When Ti2AgAl5 (P2) is calculated with PET-OMAD-S (machine-learned potential), the conventional cell volume (Z = 1) is 128.6 Å³.

When Ti6Bi2N (P-3m1) is calculated with r2SCAN+rVV10+SOC, the cell volume (Z = 1) is 148.9 Å³.

When KNa2Ag3P2 (R-3m) is calculated with r2SCAN, the conventional cell volume (hexagonal axes, 24 atoms) is 554.9 Å³.

When TaSiAs (P4/nmm) is calculated with PET-OMAD-S (machine-learned potential), the volume of the unit cell is 95.05 Å³ and the number of formula units Z is 2.

We ran HSE06 on dicalcium cuprate (Immm) and found that its volume of the conventional unit cell (Z = 2) is 149.6 Å³.

When K6Te5 (R3m) is calculated with PBE, the unit cell volume (hexagonal axes) is 1480 Å³ and the number of atoms in the cell is 33.

We ran PBEsol on Ir2AgRh3Ni2Al8 (Amm2) and found that its volume of the conventional unit cell is 423.0 Å³ and its number of atoms in the cell is 32.

We ran LAK on PbGeSi2O8 (Immm) and found that its cell volume (Z = 2) is 236.1 Å³.

We ran r2SCAN on SrAg3Ga (I4mm) and found that its cell volume V is 226.9 Å³ and its number of formula units Z is 2.

We ran PBE on cubic MnZrF6 (Fm-3m) and found that its unit cell volume (32 atoms) is 573.8 Å³.

We ran r2SCAN on K2SnTe3 (C2/m) and found that its volume of the unit cell is 1084 Å³, its number of atoms in the cell is 24 and its volume per atom is 45.16 Å³.

We ran r2SCAN on Sr3Cu2Sc2O5S2 (I4/mmm) and found that its unit cell volume (28 atoms) is 429.2 Å³.

We ran r2SCAN on TiVO2 (R-3m) and found that its unit cell volume (hexagonal axes) is 377.6 Å³ and its number of formula units Z is 9.

When Ba3V2S7 (P63) is calculated with r2SCAN+rVV10, the unit cell volume (Z = 2) is 634.8 Å³ and the volume per atom is 26.45 Å³.

When Nb3C2Se (P63/mmc) is calculated with PBEsol, the unit-cell volume (12 atoms) is 155.4 Å³.

When CaMoF6 (Fm-3m) is calculated with PBEsol, the volume of the unit cell is 589.4 Å³ and the number of atoms in the cell is 32.

We ran PBEsol on TaTi2CoSi4 (Pmmm) and found that its conventional cell volume is 108.9 Å³ and its number of formula units Z is 1.

We ran PW91 on In2GaAl3N6 (P3m1) and found that its unit cell volume (Z = 1) is 124.0 Å³ and its volume per atom is 10.34 Å³.

When SrLi2InGe (I4mm) is calculated with BEEF-vdW, the cell volume (10 atoms) is 244.1 Å³ and the volume per atom is 24.41 Å³.

When Ba2Ta2O7 (Cmcm) is calculated with r2SCAN, the unit-cell volume (Z = 4) is 651.2 Å³.

When Ba2WS5 (P21/c) is calculated with r2SCAN, the cell volume V is 962.2 Å³, the number of atoms in the cell is 32 and the volume per atom is 30.07 Å³.

We ran PBEsol on Nb3VO8 (Cmmm) (remark: not the ground state; doubtful) and found that its conventional cell volume is 270.1 Å³ and its number of formula units Z is 2.

When Mn2AlIn (P4/mmm) is calculated with HSE06, the unit cell volume is 72.64 Å³ and the number of formula units Z is 1.

We ran rev-vdW-DF2 on D019 Mg3Y and found that its conventional cell volume (Z = 2) is 201.9 Å³.